Computed values

Q: What does r2SCAN+rVV10 give for Ta4ZnPd5 in #65?
A: The cell volume V is 312.9 Å³ and the number of formula units Z is 2.

Q: What does HSE06 hybrid DFT give for Ta3Ir6CuAu2 in Immm?
A: The cell volume V (24 atoms) is 363.2 Å³.

Q: What does PET-MAD-S 1.6 (machine-learned potential) give for Cu2ZnGeTe4 in I-42m?
A: The cell volume V is 436.4 Å³ and the number of atoms in the cell is 16.

Task: estimate the DFT (PBEsol) result for BaPd2Ag4 in #139.
Answer: cell volume V 269.2 Å³ and number of formula units Z 2